- rock salt CsI: r2SCAN shifted to the HSE06 gap+SOC absorption threshold for vertical transitions at α = 10 μm⁻¹ 5.21 eV, linear absorption coefficient (direct transitions, 589 nm) 0.00 per μm, ideal solar cell efficiency for a 0.5 μm thick absorber with direct absorption only 0.0 %